DFT results

crystal & system & theory & magnetic moment per atom [Bohr magnetons per atom] \\
\hline
Ni & (111) surface, slab thickness = 10.0 Å & r2SCAN & 0.74 \\